Ag3Cu3Sn2 [R3m] by DFT-PBEsol -> formation energy 0.0 eV per atom
HfTi₄N₄ [C2/m, No. 12], (312̄) surface plane by DFT-r2SCAN -> work function φ 2.8 eV